Calculated properties

Crystal, Symmetry, Theory, Remark, Result
Pr-Pt compound PrPt, Pnma, DFT-PBE, -, unit cell volume 199.8 Å³; number of atoms in the cell 8
rutile tin dioxide, P4₂/mnm, "r2SCAN, at 300 K with vibrations", -, unit cell volume (Z = 2) 73.02 Å³
La-Pd-Cu-Zn compound LaPdCuZn, R3m, DFT-HSE06, -, "unit cell volume (hexagonal axes, Z = 3) 245.5 Å³"
Y-Sc-Sn compound YScSn, P4/nmm, mBEEF, -, unit cell volume 157.9 Å³; number of formula units Z 2; volume per atom 26.32 Å³
Ca₂AgNpO₆ (calcium silver neptunium oxide), C2/m, DFT-r2SCAN, -, unit cell volume (Z = 2) 290.4 Å³
Ti5MnRh4, P4/mmm, DFT-r2SCAN, -, unit cell volume (10 atoms) 143.7 Å³
V-Ir-Rh compound V₂IrRh, Cmmm, DFT-PBEsol, -, unit cell volume 212.2 Å³; number of formula units Z 4; volume per atom 13.26 Å³
B2 NiTi, Pm3̄m, WC, -, unit cell volume 26.23 Å³; number of formula units Z 1; volume per atom 13.11 Å³
IrCuAl2, Cmme, DFT-PBEsol, -, unit cell volume (Z = 4) 212.1 Å³
In₅B₂PSb₆, R3m, DFT-PBEsol, -, "unit cell volume (hexagonal axes, Z = 3) 1185 Å³"
LaY₃Lu₂N₆ (lanthanum yttrium lutetium nitride), C2, r2SCAN+rVV10, -, unit cell volume (Z = 2) 354.1 Å³
BaSr2Ru3O9, P4/mmm, DFT-PBEsol, -, unit cell volume 183.1 Å³; number of formula units Z 1; volume per atom 12.20 Å³
TaWGe₄ (tantalum tungsten germanide), P4/mmm, MACE-MPA-0 (machine-learned potential), -, unit cell volume (6 atoms) 95.90 Å³
GaIn₃P₂Sb₂, Amm2, HISS, -, unit cell volume 449.0 Å³; number of formula units Z 2
TiRuO₃ (titanium ruthenium oxide), R3̄, r2SCAN+U+rVV10, -, unit cell volume (hexagonal axes) 310.2 Å³; number of atoms in the cell 30
perovskite rubidium cobalt fluoride, -, optB88-vdW, -, unit cell volume 70.60 Å³; number of formula units Z 1
W-Mo-Al compound WMoAl₁₀, P312, EAM (force field), -, unit cell volume 203.7 Å³; number of formula units Z 1
LaBiO4, C2/c, DFT-HSE06, -, unit cell volume (24 atoms) 353.3 Å³
K₂HfAs₆O₁₂, P2₁/c, DFT-r2SCAN, -, unit cell volume (Z = 2) 817.3 Å³; volume per atom 19.46 Å³
Li-Ca-Mg-Au compound Li₂CaMg₃Au₆, Cmmm, DFT-PBEsol, doubtful: it relaxed to a cell whose proportions differ from the given one's by over 8%, unit cell volume (24 atoms) 423.3 Å³
silver aluminium sulfide, Pna2₁, PET-MAD-S 1.6 (machine-learned potential), -, unit cell volume 341.9 Å³; number of atoms in the cell 16
Pd-Ag compound Pd₅Ag, C2/m, DFT-r2SCAN, -, unit cell volume 183.4 Å³; number of formula units Z 2
GeZrO₃, Pm3̄m, DFT (LDA), -, unit cell volume 66.84 Å³; number of atoms in the cell 5; volume per atom 13.37 Å³
CaZrCo2, P4/mmm, HSE12, doubtful, unit cell volume 80.06 Å³; number of atoms in the cell 4
MgRh₆P₄ (magnesium rhodium phosphide), P6̄m2, r2SCAN+rVV10, -, unit cell volume 149.9 Å³; number of formula units Z 1
AgSbSe, Pnma, r2SCAN+rVV10, -, unit cell volume (12 atoms) 346.6 Å³; volume per atom 28.88 Å³
Sn₃Si (tin silicide), P3m1, GFN1-xTB (tight binding), -, unit cell volume 122.7 Å³; number of formula units Z 1
Mn-Ir compound MnIr₇, Fm3̄m, DFT-r2SCAN, -, unit cell volume (Z = 4) 451.5 Å³
La2Ni3Pd3Au, Cm, DFT-r2SCAN, -, unit cell volume 312.5 Å³; number of atoms in the cell 18
NaLiMg₂H₆ (sodium lithium magnesium hydride), R3, DFT-PBEsol, -, unit cell volume (hexagonal axes) 310.2 Å³; number of formula units Z 3
Co2VGeSi2, P4/mmm, DFT-r2SCAN, -, unit cell volume 71.08 Å³; number of formula units Z 1
Sc-Bi compound Sc₃Bi₂, R3̄m, DFT-HSE06, -, unit cell volume (hexagonal axes) 811.3 Å³; number of formula units Z 6; volume per atom 27.04 Å³